DFT results

formula, space group, functional, remark, result
Zn3Pt4Mn, #139, r²SCAN, -, average net Bader charge per Mn atom 1.04 e; average net Bader charge per Pt atom -0.74 e; average net Bader charge per Zn atom 0.64 e
amorphous Ge45Ga16Se39, -, r2SCAN+rVV10, a learned potential made the glass, mass density ρm 4.96 g/cc
WAlO4, #14, r2SCAN+U, -, 46 component of the elastic stiffness tensor in Voigt notation -26.8 GPa
RhNbTa2, #123, r²SCAN, -, optical absorption per unit volume of a small spherical particle in water between 400 and 700 nm 13 μm²/μm³; optical absorption per unit volume of a small spherical particle in water between 700 and 1350 nm 3.1 μm²/μm³
ZrHfSi, #194, r2SCAN+rVV10, -, density of electronic states g(E) within roughly 0.2 eV on either side of the Fermi level 0.308 states/eV per atom
AlAuSe2, #122, WC, doubtful: it includes the strain energy of another functional's geometry, E_form -0.4 eV per atom
SrBr2·H2O, #62, r²SCAN, -, "H rms displacement from equilibrium along a, ⟨u_a²⟩^(1/2), at 298 K 0.265 Å; rms displacement u_rms of H along [010] at T = 298 K 0.270 Å; root mean square atomic displacement (H, ∥ c, 298 K) 0.271 Å; Br rms displacement from equilibrium along a, ⟨u_a²⟩^(1/2), at 298 K 0.134 Å; rms displacement u_rms of Br along [010] at T = 298 K 0.136 Å; root mean square atomic displacement (Br, ∥ c, 298 K) 0.139 Å"
WRh2Ni, I4/mmm, r²SCAN, -, density of electronic states g(E) within roughly 0.2 eV on either side of the Fermi level 0.883 states/eV per atom; average Fermi velocity 3.283 10⁵ m/s
MnKO4, #62, r2SCAN+rVV10, -, bulk modulus B0 26 GPa
GaMn2Zn2BiTe4, #44, r2SCAN+rVV10, -, energy gain ΔE of the spin-spiral (SS) state vs. the lowest collinear state 6.8 meV per magnetic atom; turn angle per unit length of the magnetic spiral 278 ° per nm; spin-spiral wavelength λ 13 Å; angular deviation δθ from collinearity for the nearest twisted spin pair in the magnetic spiral 58 degrees
PtNi2LaB, #74, r²SCAN, "metallic, and in good metals electrons carry most of the heat", Pugh's ratio B/G 2.60; vl 4.63 km s⁻¹; speed of sound (transverse waves) 2.34 km s⁻¹; average elastic wave velocity vm 2.62 km s⁻¹; T_Debye 312 K; theoretical minimum κL 0.83 W m⁻¹ K⁻¹
La4AsTe3, Cmmm, MN15-L, -, density of electronic states g(E) within roughly 0.2 eV on either side of the Fermi level 0.479 states/eV per atom